We ran r²SCAN on V3BC2 [Cmcm, No. 63] (spin-orbit: if heavy) and found that its α²F-weighted log-average phonon energy from r2SCAN, including any correction for SOC is 35.5 meV, its clean-limit London penetration depth (r2SCAN, with any spin-orbit correction) is 68 nm, its r2SCAN superconducting coherence length in the clean limit, including any spin-orbit correction is 132 nm, its r2SCAN pairing gap variation over the Fermi surface, with spin-orbit correction if any is 150 % and its λep⟨(ħω)²⟩ in r²SCAN, including any correction for spin–orbit coupling is 1026 meV².